First-principles data

GaMg7 (I4/mmm, No. 139) by r2SCAN → energy above the hull (EAH) 36 meV/atom, cohesive energy 1.88 eV per atom, N(EF) 0.36 per eV per atom, band-structure Sommerfeld coefficient γ_band 6.80 mJ/(mol K²), D_calc 2.33 g cm⁻³
Ba3Pb5 (Cmcm) by r2SCAN → energy above the hull (EAH) 5 meV/atom, cohesive energy 3.20 eV per atom, N(EF) 0.52 per eV per atom, band-structure Sommerfeld coefficient γ_band 9.76 mJ/(mol K²), D_calc 8.05 g cm⁻³, formation energy with SOC -0.715 eV per atom [experiment: density = 8.39 g/cm³ (Pu3Pd5 type, X-ray diffraction)]
CuV2 (Fmmm, No. 69) by PBEsol+DMFT → γel 7.545 mJ/(mol K²)
A15 SiV3 (Pm-3n, No. 223), uniaxial strain ∥ [110]: -3% by PBEsol+DMFT → γel 15.484 mJ/(mol K²) [experiment: unstrained SiV3 (A15, Pm-3n): Sommerfeld coefficient = 55.2 mJ/(mol K²) (normal state extrapolated to 0 K, specific heat)]
Al3PtRhRu (Amm2, No. 38) by PBEsol+DMFT → γel 3.090 mJ/(mol K²)
AgNd3S7Si (P6_3, No. 173) by r2SCAN → constant-volume heat capacity (Cv, 50 K) 76 J/(mol K), constant-volume heat capacity (Cv, 100 K) 163 J/(mol K), constant-volume heat capacity (Cv, 200 K) 242 J/(mol K), constant-volume heat capacity (Cv, 298 K) 270 J/(mol K), constant-volume heat capacity (Cv, 600 K) 292 J/(mol K), constant-volume heat capacity (Cv, 1000 K) 296 J/(mol K)
Si10TiW4 (I4/mmm, No. 139) by r2SCAN → energy above the hull (EAH) 30 meV/atom, cohesive energy 5.88 eV per atom, N(EF) 0.17 per eV per atom, band-structure Sommerfeld coefficient γ_band 6.0 mJ/(mol K²), D_calc 8.72 g cm⁻³, formation energy with SOC -0.310 eV per atom
AuBaPSr (F-43m, No. 216) by PBEsol → minimum optical phonon frequency ω_min at the Γ point (imaginary modes negative) 68.65 cm-1, direction-averaged CLTE at 300 K 16.99 ×10⁻⁶ K⁻¹, thermodynamic Grüneisen parameter γth at 300 K 1.620, isobaric heat capacity at 300 K 99.88 J/(mol K), absolute entropy at 298.15 K 188.00 J/(mol K), birefringence (ne − no) 0.000
apatite-type Ba5ClO15Os3 by r2SCAN → S_vib(50 K) 86 J/(mol K), S_vib(100 K) 233 J/(mol K), S_vib(200 K) 468 J/(mol K), S_vib(298 K) 641 J/(mol K), S_vib(600 K) 1006 J/(mol K), S_vib(1000 K) 1296 J/(mol K)
IrMoNb14 (P4/mmm, No. 123) by r2SCAN → energy above the hull (EAH) 3 meV/atom, cohesive energy 6.57 eV per atom, N(EF) 0.95 per eV per atom, band-structure Sommerfeld coefficient γ_band 35.8 mJ/(mol K²), D_calc 9.43 g cm⁻³, formation energy with SOC -0.143 eV per atom
Fe5Al (C2/m) by r2SCAN → energy above the hull (EAH) 38 meV/atom, cohesive energy 4.59 eV per atom, N(EF) 0.65 per eV per atom, band-structure Sommerfeld coefficient γ_band 9.24 mJ/(mol K²), D_calc 7.05 g cm⁻³
NiPt (Pmma), at 9 GPa by PBEsol+DMFT → γel 15.960 mJ/(mol K²) [experiment: Pt0.5Ni0.5 (alloy, disordered fcc, Fm-3m) at ambient pressure: Sommerfeld coefficient = 12.81 mJ/(mol K²) (polycrystal, disordered, low-temperature specific heat)]